Computed values

r2SCAN with HSE06 band edges gives C on the N site (C_N) in cation-ordered wurtzite WZn3N4 (Wyck. 4b, frac. coords. 0.24 0.67 0.62) (remark: further charges may be stable) a unpaired electrons (charge +1) of 2, a unpaired electrons (charge 0) of 1 and a unpaired electrons (charge -1) of 0.00.
r2SCAN+rVV10 and r2SCAN predicts that GaCuI4 (I-4, #82) (remark: signs depend on the cell's orientation) has a piezoelectric strain coefficient (d14) of -0.8 pC/N, a piezoelectric strain coefficient (d15) of 2.1 pC/N, a piezoelectric strain coefficient (d31) of 0.7 pC/N and a piezoelectric strain coefficient (d36) of -6.9 pC/N.
HSE06 with spin–orbit coupling predicts that electrons in KSb2PO12S2 (P-1, #2) has a Seebeck coefficient at 600 K (doping 1e+18 per cm³) of -687 μV/K, a Seebeck coefficient at 600 K (doping 1e+19 per cm³) of -489 μV/K, a Seebeck coefficient at 600 K (doping 1e+20 per cm³) of -292 μV/K and a Seebeck coefficient at 600 K (doping 1e+21 per cm³) of -112 μV/K.
r2SCAN+rVV10 predicts that YGaI4 (C2/m) has an electron mass (along b) of 0.35 m_e and an electron mass (at 19° from the normal to the ab plane) of 36 m_e.
r2SCAN+rVV10 predicts that UH2Br2 (C2/m, #12) has a hole mass (along b) of 1.2 m_e and a hole mass (along a) of 5.0 m_e.
r²SCAN gives AgLaC (C2/m, #12) an electrons per atom (filled shells, La 5d) of 2.0, a band centre from the Fermi level (filled shells, La 5d) of -2.54 eV, an electrons per atom (filled shells, La 4f) of 0.2, a band centre from the Fermi level (filled shells, La 4f) of -2.38 eV, an electrons per atom (filled shells, Ag 4d) of 9.8 and a band centre from the Fermi level (filled shells, Ag 4d) of -5.19 eV.
PBEsol gives a neutral S vacancy defect (Vac_S) (next to 1 Mg and 3 Y) in CrY3Mg2S8 (R-3m, #166) (28-atom supercell) a calculated widest gap near the Fermi level of 0.380 eV and a calculated gap between filled and empty levels of 0.128 eV.
PET-MAD-S 1.6 (machine-learned potential) gives Al2AgS3I (Cm, #8) (remark: without LO-TO splitting) a top optical phonon of 457 cm-1.
r²SCAN predicts that olivine-type TbNaGeO4 has a mean electron mass of 0.45 m_e.
r2SCAN+rVV10 predicts that NbTe2 (P-6m2, #187) has an electrons per atom (filled shells, Nb 4d) of 4.3, a band centre from the Fermi level (filled shells, Nb 4d) of -2.38 eV, an electrons per atom (filled shells, Te 5s) of 1.8, a band centre from the Fermi level (filled shells, Te 5s) of -11.18 eV, an electrons per atom (filled shells, Te 5p) of 4.2 and a band centre from the Fermi level (filled shells, Te 5p) of -2.82 eV.
r²SCAN predicts that Y6SbP3S2 (C2/m, #12) has a plasma frequency of 4.02 eV, a rms Fermi velocity of 7.41 ×10⁵ m/s, a resistivity times mean free path of 23.1 ×10⁻¹⁶ Ω m², a lowest plasma frequency of 3.79 eV, a highest plasma frequency of 4.16 eV and a resistivity times mean free path along best axis of 21.4 ×10⁻¹⁶ Ω m².
r2SCAN+U+rVV10 predicts that V2CuF12 (P-1, #2) has a site moments (Cu) of 0.82 μB.
Measurements on V3Si (Pm-3n) find a density of 5.67 g/cm³ (A15, fast-neutron irradiated, hydrostatic weighing). r²SCAN predicts that cubic V3Si has a density of 5.87 g/cm³.
r²SCAN gives Co12ErB6 (R-3m, #166) a site moments without 4f moments (Er) of -0.09 μB and a site moments without 4f moments (B) of -0.06 μB.
r²SCAN gives RuLaGe3 (I4mm, #107) an energy of formation of -0.66 eV/atom.
r²SCAN predicts that Co15Mn2La2 (R-3m, #166) has a states at the Fermi level of 0.59 per eV per atom.